{"formula": "MoIr3/Ga2AsP(001) interface", "xc": "r2SCAN with HSE06 band edges", "remark": "this method failed its lab check", "n-type SBH [eV]": 0.91, "p-type SBH [eV]": 0.89}